Calculated properties

Within PET-MAD-S 1.6 (machine-learned potential), HfZrNbN3 (Fmm2) is found to have a conventional cell volume (24 atoms) of 278.3 Å³.

Sc3BSe6 (P63/m) was studied in r2SCAN+rVV10, where its conventional cell volume (Z = 2) equals 499.4 Å³.

Cs2OsO4 (Pnma) was studied in r2SCAN, where its conventional cell volume (Z = 4) equals 645.1 Å³.

Mg2CdZn2O5 (R3m) was studied in MACE-MPA-0 (machine-learned potential), where its conventional cell volume (hexagonal axes) equals 394.9 Å³ and its number of atoms in the cell equals 30.

Within vdW-DF3-opt2, Na6OTe2 (P-3m1) is found to have a conventional cell volume (9 atoms) of 207.5 Å³.

MgFe2Ni6Ge4 (P6/mmm) was studied in r2SCAN, where its conventional cell volume equals 166.5 Å³ and its number of formula units Z equals 1.

Within r2SCAN+D3, (Cl2O2)(BrCl)2 (C2) is found to have a conventional cell volume of 446.4 Å³ and a number of formula units Z of 2.

Sn4ZrGeS12 (C2/m) was studied in rev-vdW-DF2, where its conventional cell volume (Z = 2) equals 806.6 Å³.